According to GGA-PBEsol, In$_3$PAs$_2$ (P3m1) has a conventional cell volume (Z = 1) of 163.7 Å³ and a volume per atom of 27.29 Å³.
According to DFT-LDA, In (I$\bar{4}$3d) has a conventional cell volume (12 atoms) of 292.8 Å³.
At the r²SCAN level, InGa$_4$P$_2$As$_3$ (I$\bar{4}$m2) shows a conventional cell volume of 456.1 Å³ and a number of atoms in the cell of 20.
At the GGA-PBE level, Ga$_5$AlP$_4$As$_2$ (P3m1) shows a conventional cell volume of 265.0 Å³, a number of formula units Z of 1 and a volume per atom of 22.09 Å³.
According to r2SCAN+U, CoSi(BO$_3$)$_2$ (R$\bar{3}$) has a conventional cell volume (hexagonal axes) of 247.2 Å³ and a number of formula units Z of 3.
According to PET-MAD-S 1.6 (machine-learned potential), Mg4S3Te (Cm) has a conventional cell volume of 402.4 Å³, a number of formula units Z of 2 and a volume per atom of 25.15 Å³.
According to r²SCAN, Li$_3$YCu$_8$ (R3m) has a conventional cell volume (hexagonal axes) of 508.7 Å³ and a number of formula units Z of 3.
According to r²SCAN, B2 RuAl has a conventional cell volume of 26.54 Å³, a number of formula units Z of 1 and a volume per atom of 13.27 Å³.